Simulation summary

Within r2SCAN+rVV10, CmSCl (P2<sub>1</sub>/c) is found to have a G of 23.4 GPa, an elastic modulus (E) of 60.5 GPa, a Poisson's ratio of 0.29, a crystallographic density D<sub>x</sub> of 6.74 g cm⁻³, a bulk modulus of 44.3 GPa and a universal elastic anisotropy index of 1.1.

anti-Ruddlesden-Popper Ba<sub>4</sub>Sb<sub>2</sub>O (I4/mmm) was studied in r2SCAN+rVV10, where its G equals 23.3 GPa, its elastic modulus (E) equals 58.5 GPa, its Poisson's ratio equals 0.25, its crystallographic density D<sub>x</sub> equals 5.35 g cm⁻³, its bulk modulus equals 39.5 GPa and its universal elastic anisotropy index equals 0.12.